Simulation summary

Crystal  Symmetry  System  Theory  Static ω_min in the supercell (SCPH, ML potential, T = 600 K) [cm⁻¹]  Static-limit frequency of the lowest-lying mode that doubles the unit cell, from SCPH at 600 K with a machine-learned force field [cm⁻¹]  Static SCPH frequency of the lowest zone-center optical mode at 600 K using an MLIP [cm⁻¹]  SCPH anharmonicity parameter σ at T = 600 K with quantum nuclear motion, using a machine-learning interatomic potential  Equilibrium volume at 600 K (SCPH, MLIP) [Å3/atom]  Vibrational free energy at 600 K from SCPH with a machine-learned potential [meV atom⁻¹]
Na2Ag3Sb5Te10  C2/m  temperature: 600  PET-OMAD, anharmonic (SCPH), on a structure that the potential relaxed and DFT didn't  18  18  25  0.50  29.45  -253.4